DFT results

At the HSE06 hybrid DFT level, ThMgAsN (P4/nmm) shows a unit cell volume of 160.1 Å³ and a number of formula units Z of 2.
According to DFT (PBEsol), ZrTaTi6 (Amm2, no. 38) has a unit cell volume of 279.3 Å³ and a number of atoms in the cell of 16.
At the DFT-LDA level, In3GaP4 (Pm, no. 6) shows a unit cell volume of 188.2 Å³ and a number of formula units Z of 1.
According to r2SCAN meta-GGA, ordered Mg1.5Zn1.5Y2Mn (I4/mmm, no. 139) has a unit cell volume of 527.3 Å³ and a number of atoms in the cell of 24.